Calculated properties

## MgIn₂Sn (Cmmm, no. 65)
PBE results
unit-cell volume: 206.7 Å³
number of atoms in the cell: 8

## ScIn₂AlN₄ (Cmmm, no. 65)
LDA results
unit-cell volume: 175.1 Å³
number of formula units Z: 2
volume per atom: 10.94 Å³

## hcp elemental rhodium
PBEsol results
unit-cell volume: 26.99 Å³
number of atoms in the cell: 2

## Ba₂FeIr₄Ge₃ (P4̄m2, no. 115)
PBEsol results
unit-cell volume: 191.3 Å³
number of atoms in the cell: 10

## BaHCl₂ (P2/m, no. 10)
r2SCAN results
unit-cell volume (8 atoms): 199.8 Å³

## NiCuZnGa (F4̄3m, no. 216)
r2SCAN results
unit-cell volume: 195.2 Å³
number of formula units Z: 4

## Cs₂LuAgC₆ (Imm2, no. 44)
r2SCAN results
unit-cell volume: 623.8 Å³
number of atoms in the cell: 20

## zinc fluorotitanate (ZnTiF₆) (R3̄, no. 148)
PBEsol+U results
unit-cell volume (hexagonal axes, Z = 3): 325.9 Å³

## Ta₂NbAg₆ (R3̄m, no. 166)
r2SCAN results
unit-cell volume (hexagonal axes): 460.9 Å³
number of formula units Z: 3

## L12 TiAl3 (Pm-3m)
PBEsol results
unit-cell volume (4 atoms): 61.72 Å³

## Sr₄CaAu₅ (P4/mmm, no. 123)
r2SCAN results
unit-cell volume (10 atoms): 267.5 Å³
volume per atom: 26.75 Å³

## zinc-blende AlP (F-43m)
LDA results
unit-cell volume (8 atoms): 161.3 Å³
volume per atom: 20.16 Å³

## Zr2TeSe (R3m)
r2SCAN results
unit-cell volume (hexagonal axes, 12 atoms): 267.6 Å³

## HfTi2ZrO8 (Imm2)
r2SCAN results
unit-cell volume (24 atoms): 277.0 Å³

## Ti3Mn2Fe (P4/mmm)
PBEsol results
unit-cell volume: 75.83 Å³
number of formula units Z: 1

## nichromite (nickel(II) chromite)
PBE results
unit-cell volume (Z = 8): 580.0 Å³

## ScHfRuCo (F4̄3m, no. 216)
HISS+SOC results
unit-cell volume: 253.3 Å³
number of formula units Z: 4

## Ta₅Al₂C₃ (R3̄m, no. 166)
PET-OMAD-S (machine-learned potential) results
unit-cell volume (hexagonal axes): 405.1 Å³
number of formula units Z: 3

## CrMoAu₁₀ (C2/m, no. 12)
HSE06 results
unit-cell volume (24 atoms): 420.7 Å³
volume per atom: 17.53 Å³

## rubidium aluminate (RbAlO₂) (Pna2₁, no. 33)
PBE results
unit-cell volume: 257.9 Å³
number of atoms in the cell: 16

## Mn₂GeAs (P6̄m2, no. 187)
r2SCAN results
unit-cell volume: 66.84 Å³
number of atoms in the cell: 4

## CrNbO₅ (Pnma, no. 62)
r2SCAN+U+rVV10 results
unit-cell volume: 454.2 Å³
number of atoms in the cell: 28
volume per atom: 16.22 Å³

## IrCuAl (F4̄3m, no. 216)
PET-OMat-S (machine-learned potential) results
unit-cell volume (Z = 4): 184.0 Å³

## Sr₅Sn₂P₆ (Pbam, no. 55)
r2SCAN+rVV10 results
unit-cell volume (26 atoms): 695.2 Å³

## wurtzite zinc monosulfide (P6₃mc, no. 186)
vdW-DF2 results
unit-cell volume (4 atoms): 88.83 Å³

## barium metaantimonate (BaSb₂O₆) (P3̄1m, no. 162)
PET-OMat-S (machine-learned potential) results
unit-cell volume: 147.7 Å³
number of formula units Z: 1
volume per atom: 16.41 Å³

## MgLuAlO₄ (Imma, no. 74)
MACE-MPA-0 (machine-learned potential) results
unit-cell volume (28 atoms): 326.0 Å³

## FeCo3Ni2Zn2N2 (Fmmm)
PBEsol results
unit-cell volume (40 atoms): 405.6 Å³

## Bi₇O₅F₁₁ (C2, no. 5)
r2SCAN results
unit-cell volume: 684.9 Å³
number of atoms in the cell: 46

## CsRbAgSbCl₆ (F4̄3m, no. 216)
PBEsol results
unit-cell volume (40 atoms): 1169 Å³

## Ba4ZnAl (P4/mmm)
LDA results
unit-cell volume: 233.6 Å³
number of formula units Z: 1

## AuHg₂GaS₄ (I4̄2m, no. 121)
r2SCAN+D3(BJ)+SOC results
unit-cell volume (Z = 2): 367.5 Å³